Simulation summary

Crystal & Space group & Case & Functional & Sommerfeld parameter γ [mJ/(mol K²)] & experiment \\
\hline
TiVTaS6 & P3m1, no. 156 & - & PBEsol+DMFT & 23.895 & - \\
HfNiGa & I4mm, no. 107 & - & PBEsol+DMFT & 6.618 & - \\
(11-20)-oriented Co3Ni2 surface & R-3m, no. 166 & d_slab = 4.9 Å & PBEsol+DMFT & 114.25 & - \\
BaLaTi2O5 & P4/mmm, no. 123 & - & PBEsol+DMFT & 12.438 & - \\
ordered Ta2.5Nb0.5C2 & P4/m, no. 83 & - & PBEsol+DMFT & 5.470 & - \\
(10-10)-oriented Ti6CuTe2 surface & P-62m, no. 189 & d_slab = 6.1 Å & PBEsol+DMFT & 54.369 & - \\
Ni7Al & I4/mmm & +0.75% biaxial strain in the (100) plane & PBEsol+DMFT & 83.12 & - \\
Y2Ni2Sn & - & (100)-oriented film, thickness ≈ 7 Å, indices referred to the ordered cell, Pt substituted for the outermost Ni & PBEsol+DMFT & 8.320 & - \\
Ni2ZnSnPb3 & Cm, no. 8 & - & PBEsol+DMFT & 8.225 & - \\
Co4AuGa5 & P4/mmm & - & PBEsol+DMFT & 26.28 & - \\
SrNb2O5 & Cmmm, no. 65 & - & PBEsol+DMFT & 4.304 & - \\
Ni2Cu & C2/c, no. 15 & - & PBEsol+DMFT & 43.11 & - \\
MoB & I4_1/amd, no. 141 & - & PBEsol+DMFT & 1.634 & MoB (phase not stated): Sommerfeld coefficient = 2.32 mJ/(mol K²) \\
BaVS3 & Pm-3m, no. 221 & at 6 gigapascals & PBEsol+DMFT & 7.595 & - \\
Zn3CoN & P4/mmm & +2% uniaxial strain along [001], other dimensions held & PBEsol+DMFT & 11.140 & - \\
CrWN2 & Pmm2 & - & PBEsol+DMFT & 11.684 & - \\
CoNiPd2 & P-6m2 & - & PBEsol+DMFT & 114.20 & - \\
L10 VIr & P4/mmm, no. 123 & - & PBEsol+DMFT & 6.674 & - \\
WVGeSi3 & Amm2, no. 38 & - & PBEsol+DMFT & 5.274 & - \\
Pd5Ag4 & I4/mmm, no. 139 & - & PBEsol+DMFT & 9.864 & - \\
Mo3Ru3AgAl & Pmm2, no. 25 & - & PBEsol+DMFT & 25.216 & - \\
W2MoAl & P42/mmc & - & PBEsol+DMFT & 4.048 & - \\
Mg6RhAg2 & P-3m1 & - & PBEsol+DMFT & 8.658 & - \\
TiRh4Zn2Ge & P4/mmm, no. 123 & -2% biaxial strain parallel to (001) & PBEsol+DMFT & 4.632 & - \\
NbS2 & R-3m, no. 166 & - & PBEsol+DMFT & 5.319 & NbS2 (phase not stated): Sommerfeld coefficient = 10.71 mJ/(mol K²) \\
NiCuTe & - & (001)-oriented film, thickness ≈ 12 Å, indices referred to the ordered cell, Ag substituted for the outermost Cu & PBEsol+DMFT & 6.621 & - \\
Co2AgAl2 & C2/m, no. 12 & - & PBEsol+DMFT & 39.230 & - \\
Rh3NiGa2 & P4/mmm, no. 123 & - & PBEsol+DMFT & 37.122 & - \\
Sc3TiC2 & P63/mmc & at 6 GPa & PBEsol+DMFT & 39.870 & - \\
Ru3Co2Rh3 & Pmm2 & +4.5% shear strain between [010] and [001] & PBEsol+DMFT & 43.168 & - \\
ordered Ta0.6Nb0.4 & R-3m, no. 166 & - & PBEsol+DMFT & 2.950 & - \\
Ni5As & Cmmm, no. 65 & - & PBEsol+DMFT & 29.376 & - \\